DFT results

| Compound | Space group | System | Theory | Result | observed |
|---|---|---|---|---|---|
| Ca$_2$SnBi$_5$ | Imm2 | - | r²SCAN+rVV10 | E$_{hull}$ 79 meV per atom; cohesive energy per atom 2.98 eV/atom; N(E$_F$) 0.49 per eV per atom; band value of the electronic specific heat coefficient 9.12 mJ/(mol K²); crystal density 8.65 g/cm³; heat of formation with spin-orbit effects included -0.402 eV/atom | - |
| Ta3W | Immm | - | DFT (r2SCAN) | molar heat capacity at constant volume at 50 K 33.2 J/(mol K); molar heat capacity at constant volume at 100 K 72.4 J/(mol K); molar heat capacity at constant volume at 200 K 91.6 J/(mol K); molar heat capacity at constant volume at 298 K 96.0 J/(mol K); molar heat capacity at constant volume at 600 K 98.8 J/(mol K); molar heat capacity at constant volume at 1000 K 99.6 J/(mol K) | - |
| Zr3Pd2 | P4/mbm | - | DFT (r2SCAN) | E$_{hull}$ 55 meV per atom; cohesive energy per atom 5.57 eV/atom; N(E$_F$) 0.89 per eV per atom; band value of the electronic specific heat coefficient 10.45 mJ/(mol K²); crystal density 8.16 g/cm³ | - |
| La$_2$Pd$_3$NiAl$_2$ | P3m1 | - | PBEsol+DMFT | electronic heat capacity coefficient 10.872 mJ/(mol K²) | - |
| NbSnSb | Fmmm | - | DFT (r2SCAN) | E$_{hull}$ 36 meV per atom; cohesive energy per atom 4.28 eV/atom; N(E$_F$) 0.31 per eV per atom; band value of the electronic specific heat coefficient 2.19 mJ/(mol K²); crystal density 8.34 g/cm³; heat of formation with spin-orbit effects included -0.198 eV/atom | - |
| Sc$_3$Co$_6$P$_5$ | Pmmn | - | DFT (r2SCAN) | E$_{hull}$ 48 meV per atom; cohesive energy per atom 5.04 eV/atom; N(E$_F$) 0.51 per eV per atom; band value of the electronic specific heat coefficient 16.7 mJ/(mol K²); crystal density 5.97 g/cm³ | - |
| NbAuZnGa | Pmmm | - | DFT (r2SCAN) | E$_{hull}$ 59 meV per atom; cohesive energy per atom 3.81 eV/atom; N(E$_F$) 0.36 per eV per atom; band value of the electronic specific heat coefficient 3.36 mJ/(mol K²); crystal density 11.01 g/cm³; heat of formation with spin-orbit effects included -0.281 eV/atom | - |
| RhPt$_4$Al$_5$ | P4/mmm | using the RhNi$_4$Al$_5$ cell parameters | PBEsol+DMFT | electronic heat capacity coefficient 8.78 mJ/(mol K²) | - |
| Ca2ZnIn2 | Amm2 | - | DFT (r2SCAN) | E$_{hull}$ 68 meV per atom; cohesive energy per atom 2.54 eV/atom; N(E$_F$) 0.53 per eV per atom; band value of the electronic specific heat coefficient 6.25 mJ/(mol K²); crystal density 4.83 g/cm³ | - |
| CoPt | P4/nmm | - | PBEsol+DMFT | electronic heat capacity coefficient 42.10 mJ/(mol K²) | - |
| monoclinic BiMnO$_3$ | C2/c | - | DFT (r2SCAN) | E$_{hull}$ 34 meV per atom; cohesive energy per atom 4.48 eV/atom; N(E$_F$) 0.03 per eV per atom; band value of the electronic specific heat coefficient 0.40 mJ/(mol K²); crystal density 8.50 g/cm³; heat of formation with spin-orbit effects included -1.584 eV/atom | BiMnO3 (perovskite): density = 8.43 g/cm³ (from unit-cell volume) |
| LaOsSi | P4/nmm | - | DFT (r2SCAN) | E$_{hull}$ 0.0 meV per atom; cohesive energy per atom 6.28 eV/atom; N(E$_F$) 0.72 per eV per atom; band value of the electronic specific heat coefficient 5.13 mJ/(mol K²); crystal density 9.08 g/cm³; heat of formation with spin-orbit effects included -0.691 eV/atom | - |